{"formula": "tetragonal Ca2AgAu4Al3", "sg": "P-4m2, #115", "xc": "DFT (r2SCAN)", "volume [A^3/atom]": 20.6}